Calculated properties

| compound | symmetry | system | theory | remark | result |
|---|---|---|---|---|---|
| Mo3La/amorphous Al2O3 | - | - | r²SCAN | a learned potential made the glass; this method failed a lab check: effective work function on HfO₂ | effective work function 3.354 eV |
| tetragonal Mg2NiAu4 | #139 | neutral missing Ni atom (v(Ni)), 28-atom supercell, referenced to the pure elements | PET-OMat-S (machine-learned potential) | - | energy of formation 0.93 eV |
| Ba-Hf-Ta-O glass (cation ratio Ba:Hf:Ta = 50:27:23) | - | - | r²SCAN+rVV10 | a learned potential made the glass | harmonic lattice specific heat C_V at 500 K 0.323 kJ/(kg K); harmonic lattice specific heat C_V at 600 K 0.332 kJ/(kg K) |
| monoclinic CsLuW2O8 | #13 | at 300 kelvin | r²SCAN | - | median mean free path of heat-carrying phonons 8.0 nm; thermal-conductivity-weighted median phonon group velocity 1.8 km/s; median τ of heat-carrying phonons 5.3 ps |
| FeIr2Ni8 | C2/m | - | GGA-PBEsol | - | a-axis lattice constant 12.76 Å; b-axis lattice constant 3.558 Å; cell parameter along the c axis 5.652 Å; density ρ 12.25 g/cm³; mean NN distance 2.463 Å; β (conventional cell) 106.0 ° |
| hexagonal In2TeSe | #187 | p-type carriers | HSE06 + SOC | - | Seebeck coefficient S at room temperature and doping concentration 1e+18 cm⁻³ 370 μV K⁻¹; Seebeck coefficient S at room temperature and doping concentration 1e+19 cm⁻³ 186 μV K⁻¹; Seebeck coefficient S at room temperature and doping concentration 1e+20 cm⁻³ 58 μV K⁻¹ |
| monoclinic La6Pd2N | #14 | - | r²SCAN | - | plasma frequency ω_p 1.85 eV; RMS Fermi velocity 2.08 ×10⁵ m/s; λ × ρ_0 32.0 ×10⁻¹⁶ Ω m²; min. plasma freq. 1.64 eV; largest principal plasma frequency 2.02 eV; product of bulk resistivity and mean free path (ρ_0λ) along the optimal axis 28.8 ×10⁻¹⁶ Ω m² |
| rhombohedral Li7PuO6 | #146 | - | r²SCAN | - | convex hull distance ΔE_hull 28 meV atom⁻¹; E_coh 4.54 eV per atom; density ρ 4.60 g/cm³; formation energy E_f calculated with spin–orbit coupling (SOC) -2.326 eV per atom |
| rhombohedral Ba6AsP3 | #146 | at 600 kelvin | r²SCAN+rVV10 | - | a-axis lattice thermal conductivity 0.62 W m-1 K-1; lattice thermal conductivity κ_l in the b direction 0.62 W m-1 K-1; lattice thermal conductivity along [001] 0.67 W m-1 K-1 |
| tetragonal YCuSe2 | #113 | - | r²SCAN | - | valence-band separation E_v1 − E_v2 0.00 eV |
| trigonal Sr6CaY2O9 | #162 | - | r²SCAN+rVV10 | - | volume 15.7 Å³/atom |
| tetragonal AgCdAlTe3 | #122 | temperature: 300 | Boltzmann equation in r²SCAN+rVV10 | - | orientation-averaged phonon thermal conductivity at room temperature from r²SCAN Boltzmann transport calculations 1.61 W m-1 K-1; vdW-corrected r2SCAN phonon thermal conductivity κ_ph in the direction of poorest heat conduction at room temperature 1.42 W m-1 K-1; κ_L,max/κ_L,min (r2SCAN+vdW, 300 K) 1.2; r2SCAN+vdW average phonon linewidth-to-frequency ratio at room temperature 2.8 %; relative coherence contribution to the lattice thermal conductivity at room temperature (BTE, r2SCAN) 8.11 % |
| orthorhombic Sr2Cu3O5 | #71 | - | PBEsol+U | has imaginary modes | electronic part of the relative permittivity (ε_el) 9.20; index of refraction (n) 3.03; birefringence magnitude 1.237; R (below E_g) 0.254; electronic dipole polarizability 21.5 Å³ per formula unit; highest longitudinal-optic (LO) polar mode frequency 576 cm-1 |
| monoclinic NaCuHfS3 | #11 | - | r²SCAN shifted to the HSE06 gap | - | computed optical absorption onset relative to E_g 0.96 eV; optical absorption edge at 10 μm⁻¹ (direct transitions only) 3.17 eV; direct optical absorption coefficient α at λ = 589 nm 0.81 per μm; theoretical maximum power conversion efficiency of a 0.5 μm thick solar cell from direct absorption 14.8 % |
| HgZn5Se6 | P1 | Al substituting for Zn (site 1 of 5), 1 in 20 | HSE06 | doubtful: it includes the strain energy of another functional's geometry | substitution energy E_sub 1.06 eV |
| β-Li3TaO4 | - | Ta-on-Li antisite (Ta(Li)), 8f (0.04, 0.1, 0.13), growth conditions giving the lowest defect formation energy | r²SCAN with HSE06 band edges | further charges may be stable | E_form at the VBM (q = -2) 13.33 eV; E_form at the VBM (q = -3) 19.00 eV; E_form at the VBM (q = -4) 24.85 eV |
| monoclinic Mg2PdZn6 | #12 | - | r²SCAN | - | computed band gap 0.00 eV |
| tetragonal YNi2Ge2 | #139 | - | r²SCAN | - | shear modulus 55 GPa; E 145 GPa |
| beryllonite (NaBePO4) | - | - | B3LYP | - | a-axis lattice constant 8.200 Å; b-axis lattice constant 7.868 Å; cell parameter along the c axis 16.470 Å; β angle 119.77 ° |
| orthorhombic CaMgSn | #62 | - | r²SCAN | - | elastic constant C11 89.1 GPa; elastic constant C12 19.1 GPa; elastic constant C13 17.5 GPa; elastic constant C22 96.9 GPa; elastic constant C23 31.5 GPa; elastic constant C33 78.9 GPa |
| triclinic Fe3Al3Sn2 | #2 | - | r²SCAN | - | shear modulus 56 GPa; E 141 GPa |
| triclinic NaFe2Mo3O12 | #2 | - | r²SCAN+U | - | zz component of the Na electric-field-gradient tensor in its principal axis system 1.72 ×10²¹ V/m²; EFG asymmetry parameter η at the Na site 0.57; Na quadrupolar coupling magnitude 4.32 MHz; highest-frequency Na NQR line 2.28 MHz |
| tetragonal LaSc5In4 | #123 | - | r²SCAN | - | first-neighbor distance r(Sc–In) 3.07 Å; NN La–La separation 3.36 Å |
| HfTi3O8 | C2/m | - | GGA-PBEsol | - | formation enthalpy -3.25 eV per atom |